DFT results

crystal	space group	theory	result
cubic CsMgPO4·6H2O	-	r2SCAN meta-GGA	field gradient Vzz (P) 0.00 ×10²¹ V/m²
FeZrBC	P4/nmm	r2SCAN meta-GGA	field gradient Vzz (Zr) -1.46 ×10²¹ V/m²; field gradient's asymmetry (Zr) 0.00; quadrupole coupling size (Zr) 6.20 MHz; highest NQR line (Zr) 1.86 MHz; field gradient Vzz (Fe) 1.66 ×10²¹ V/m²; field gradient's asymmetry (Fe) 0.00
Fe3OF5	P21	r²SCAN+U	field gradient Vzz (O) -3.45 ×10²¹ V/m²; field gradient's asymmetry (O) 0.30; quadrupole coupling size (O) 2.14 MHz; highest NQR line (O) 0.630 MHz
Y3Se	P-6m2	r²SCAN+rVV10	field gradient Vzz (Se) 5.57 ×10²¹ V/m²; field gradient's asymmetry (Se) 0.00
ScAgF5	Immm	r2SCAN meta-GGA	field gradient Vzz (Ag) 17.9 ×10²¹ V/m²; field gradient's asymmetry (Ag) 0.36; field gradient Vzz (Sc) 1.62 ×10²¹ V/m²; field gradient's asymmetry (Sc) 0.40; quadrupole coupling size (Sc) 8.61 MHz; highest NQR line (Sc) 1.82 MHz
GaIr3W2	P4/mmm	r2SCAN meta-GGA	field gradient Vzz (W) 6.68 ×10²¹ V/m²; field gradient's asymmetry (W) 0.00; field gradient Vzz (Ga) -2.53 ×10²¹ V/m²; field gradient's asymmetry (Ga) 0.00; quadrupole coupling size (Ga) 10.5 MHz; highest NQR line (Ga) 5.23 MHz
NaTl2Ni2F7	I4/mmm	r²SCAN+U	field gradient Vzz (Ni) -1.93 ×10²¹ V/m²; field gradient's asymmetry (Ni) 0.00; quadrupole coupling size (Ni) 7.57 MHz; highest NQR line (Ni) 3.79 MHz
AuPdBaGe2	P4/nmm	r2SCAN meta-GGA	field gradient Vzz (Ba) 1.09 ×10²¹ V/m²; field gradient's asymmetry (Ba) 0.00; quadrupole coupling size (Ba) 6.24 MHz; highest NQR line (Ba) 3.12 MHz
U3ScRb4S8	R-3m	r²SCAN+rVV10	field gradient Vzz (Sc) 0.24 ×10²¹ V/m²; field gradient's asymmetry (Sc) 0.00; quadrupole coupling size (Sc) 1.29 MHz; highest NQR line (Sc) 0.277 MHz
Bi2Te2S	R3m	r²SCAN+rVV10	field gradient Vzz (S) -5.71 ×10²¹ V/m²; field gradient's asymmetry (S) 0.00; quadrupole coupling size (S) 9.57 MHz; highest NQR line (S) 4.79 MHz
Sn2HfRa3O9	P-3m1	r2SCAN meta-GGA	field gradient Vzz (Hf) 0.50 ×10²¹ V/m²; field gradient's asymmetry (Hf) 0.00; quadrupole coupling size (Hf) 41.0 MHz; highest NQR line (Hf) 8.79 MHz; field gradient Vzz (Sn) 0.112 ×10²¹ V/m²; field gradient's asymmetry (Sn) 0.00
RuIrGa2	P4/mmm	r2SCAN meta-GGA	field gradient Vzz (Ru) 2.42 ×10²¹ V/m²; field gradient's asymmetry (Ru) 0.00; quadrupole coupling size (Ru) 26.9 MHz; highest NQR line (Ru) 8.08 MHz; field gradient Vzz (Ga) 0.21 ×10²¹ V/m²; field gradient's asymmetry (Ga) 0.00